cubic GaP(110) on top of tetragonal CuGaS2(110) | r²SCAN+rVV10 with dielectric-dependent hybrid r²SCAN band edges (remark: this method missed its lab check) | conduction offset (film less substrate): 0.19 eV
tetragonal CuGaSe2(110) on top of cubic AlAs(110) | r²SCAN+rVV10 (remark: this method missed its lab check) | conduction offset (film less substrate): -0.59 eV
cubic ZnAl2O4(111) on top of trigonal GeO2(10-10) | r²SCAN+rVV10 with HSE06 band edges | conduction offset (film less substrate): 1.36 eV
cubic CdTe(100) on top of cubic InSb(100), coincidence cell 2 | hybrid DFT (HSE06) (remark: this method missed its lab check) | conduction offset (film less substrate): 0.74 eV